Calculated properties

| compound | space group | theory | result |
|---|---|---|---|
| triclinic Mg₂SnPbPAs₃ | P1 | optB86b-vdW | cell volume (Z = 1) 224.9 Å³ |
| trigonal CdGeTeO₆ | P312 | r²SCAN | unit cell volume (9 atoms) 107.7 Å³ |